First-principles data

At the PBEsol+DMFT level, the (100) facet of tetragonal zirconium manganese phosphide (ZrMn₂P₂) [I4/mmm, #139] (7.6 Å slab) shows a γ of 39.605 mJ/(mol K²).
According to r2SCAN, orthorhombic intermetallic ZrFeAl [Amm2, #38] has an energy above the convex hull of 9 meV atom⁻¹, an E_coh per atom of 5.05 eV/atom, a DOS(EF) of 0.64 per eV per atom, an unrenormalized Sommerfeld coefficient γ0 of 4.53 mJ/(mol K²) and a crystal density of 5.96 g/cc.